First-principles data

BEEF-vdW gives TiRuAgPt in Pmmm, no. 47 a volume of 15.6 Å³/atom.
HSE06+D3 gives Ba2SmInSe5 in Cmc21, no. 36 (remark: 4f levels left out) a computed least direct gap of 1.99 eV.
r2SCAN gives α-Ti2Se an elastic constant (C44) of 99.6 GPa, an elastic constant (C55) of 87.2 GPa and an elastic constant (C66) of 61.1 GPa.
r2SCAN gives interstitial beryllium (Be(i)) diffusion in InP (2+ charge state) a migration barrier (in all three dimensions) of 1.05 eV.
PBEsol gives TaNb2MoW12 in Fmmm, no. 69 (P = 12 GPa) a density of states within about 0.4 eV of the Fermi level of 0.425 states/eV per atom.
GAM predicts that NiN4H6O4 in C2/m (at 6 GPa) (remark: doubtful) has a hole mass (harmonic mean over directions) of 7.367 m_e.
DD-RSH-CAM gives a cadmium antisite on the magnesium site (CdMg) in ordered Mg0.4Cd0.6Se in I-4m2, no. 119 (remark: further charges may be stable) a transition level above valence band (+2/0) of 0.13 eV and a transition level below conduction band (+2/0) of 2.80 eV.
HSE06+D3 predicts that C12H10P2Te2 in P1, no. 1 has a computed smallest direct gap of 1.923 eV and a hole mass (harmonic mean over directions) of 1.028 m_e.
r2SCAN+rVV10 predicts that a random alloy of Pb0.756Mg0.244Se in Fm-3m has a mixing energy of 39.8 meV/atom, an interaction parameter of 0.431 eV per shared site, a density of 7.43 g/cm³ and a volume above Vegard's law of 1.4 %.
r2SCAN gives La2YMg in P4mm, no. 99 an electrons per atom (filled shells, La 5d) of 2.4, a band centre from the Fermi level (filled shells, La 5d) of -0.94 eV, an electrons per atom (filled shells, La 4f) of 0.1, a band centre from the Fermi level (filled shells, La 4f) of -0.61 eV, an electrons per atom (filled shells, Y 4d) of 2.1 and a band centre from the Fermi level (filled shells, Y 4d) of -0.96 eV.
r2SCAN+rVV10 gives ZnInGaSe3S in P1 (at 300 K) a cubic forces at classical thermal displacements percent of harmonic of 19, a four phonon percent of heat carrying phonons scattering of 9 and a tunnelling percent of conductivity of 1.
HSE06 gives Pb3HgSe2Te2 in Amm2, no. 38 an energy of formation of -0.42 eV/atom.